MACE-MPA-0 (machine-learned potential) predicts that SnMoO4 in I41md (remark: not the ground state) has a unit cell volume (Z = 4) of 299.5 Å³ and a volume per atom of 12.48 Å³.
DFT (r2SCAN) gives CoPd5HfGe4 in Amm2 a conventional cell volume of 338.5 Å³, a number of atoms in the cell of 22 and a volume per atom of 15.38 Å³.
WC gives tetragonal AgAl3FeNi3 in P4mm a unit cell volume of 97.84 Å³, a number of atoms in the cell of 8 and a volume per atom of 12.23 Å³.
DFT (r2SCAN) gives trigonal Co4MnNi in P-3m1 a unit-cell volume of 67.92 Å³ and a number of formula units Z of 1.
DFT-PBEsol predicts that CuGe2P3 in Cc has a cell volume of 455.1 Å³, a number of atoms in the cell of 24 and a volume per atom of 18.96 Å³.
DFT-PBE predicts that rhombohedral CdMgSTe in R3m has a volume of the unit cell (hexagonal axes) of 353.3 Å³ and a number of atoms in the cell of 12.
DFT-PBEsol gives Sc3GaAlN5 in Cm a unit cell volume of 206.7 Å³, a number of formula units Z of 2 and a volume per atom of 10.33 Å³.
r2SCAN+rVV10 gives monoclinic BiCl5Hg4Se2 in P21/c a unit-cell volume of 1382 Å³ and a number of formula units Z of 4.
DFT (LDA) gives monoclinic AsCd2Sb3Sn2 in C2 a cell volume V of 506.9 Å³, a number of atoms in the cell of 16 and a volume per atom of 31.68 Å³.
r2SCAN+rVV10 gives C30H32N2O2S2Si2 in P-1 a unit cell volume of 725.2 Å³ and a number of formula units Z of 1.
DFT (r2SCAN) gives tetragonal MnN2Ni in I-42d a unit-cell volume (Z = 4) of 163.8 Å³.
r2SCAN+rVV10 predicts that Sc11Ni4Cu9 in P4/mmm has a conventional cell volume of 379.2 Å³ and a number of formula units Z of 1.